Calculated properties

At the HSE06 level, a randomly substituted solid solution of Y$_{0.35}$In$_{0.65}$TaO$_4$ in P2/c, no. 13 shows a gap from the valence-band maximum to the Γ-point conduction-band edge of 5.63 eV, a bandgap to the lowest conduction state at the zone-edge wave vector (0, 0.5, 0) of 5.64 eV, an E$_c$(k ≈ (0.28, 0.37, −0.37)) − E$_{VBM}$ of 5.81 eV, an E$_c$(k ≈ (0.28, 0.48, −0.26)) − E$_{VBM}$ of 5.81 eV, an E$_c$(k ≈ (0.27, 0.29, 0.29)) − E$_{VBM}$ of 6.05 eV and an E$_c$(k ≈ (0.34, 0.5, 0.36)) − E$_{VBM}$ of 6.20 eV.
According to HSE06, a randomly substituted solid solution of YNb$_{0.35}$Ta$_{0.65}$O$_4$ in C2/c, no. 15 has an E$_c$(k ≈ (0.01, 0.11, 0.35)) − E$_{VBM}$ of 5.42 eV, an E$_c$(k ≈ (0, 0.85, 0)) − E$_{VBM}$ of 5.49 eV, an E$_c$(k ≈ (0.77, 0, −0.37)) − E$_{VBM}$ of 5.52 eV and an E$_c$(k ≈ (0.21, 1, −0.29)) − E$_{VBM}$ of 5.57 eV.
At the HSE06 level, a randomly substituted solid solution of Hf$_{0.9}$Zr$_{0.1}$S$_3$ in P2$_1$/m, no. 11 shows a gap from the valence-band maximum to the Γ-point conduction-band edge of 1.99 eV, a bandgap to the lowest conduction state at the zone-edge wave vector (0.5, 0, 0) of 2.33 eV and a bandgap to the lowest conduction state at the zone-edge wave vector (0.5, 0, −0.5) of 2.37 eV.
At the HSE06 level, a randomly substituted solid solution of Sc$_{0.75}$Y$_{0.25}$AlO$_3$ in Pnma, no. 62 shows a bandgap to the lowest conduction state at the zone-edge wave vector (0, 0.5, 0.5) of 6.66 eV, an E$_c$(k ≈ (0, 0, 0.27)) − E$_{VBM}$ of 6.67 eV, an E$_c$(k ≈ (0, 0.43, 0)) − E$_{VBM}$ of 6.68 eV, an E$_c$(k ≈ (0, 0, 0.13)) − E$_{VBM}$ of 6.75 eV, an E$_c$(k ≈ (0.33, 0, 0)) − E$_{VBM}$ of 6.77 eV and a bandgap to the lowest conduction state at the zone-edge wave vector (0.5, 0, 0) of 6.78 eV.
At the HSE06 level, a randomly substituted solid solution of GaPAs (As fraction 0.25) in P6$_3$mc, no. 186 shows an E$_c$(k ≈ (0.45, 0, 0.33)) − E$_{VBM}$ of 2.07 eV and an E$_c$(M) − E$_{VBM}$ of 2.12 eV.
According to HSE06, a randomly substituted solid solution of HgSeTe (Te fraction 0.619) in P3$_2$21, no. 154 has an E$_c$(M) − E$_{VBM}$ of 1.30 eV.
According to HSE06, a randomly substituted solid solution of Cd$_{0.107}$Mg$_{0.893}$SiAs$_2$ in I$\bar{4}$2d, no. 122 has an E$_c$(k ≈ (0.13, 0, 1)) − E$_{VBM}$ of 2.09 eV.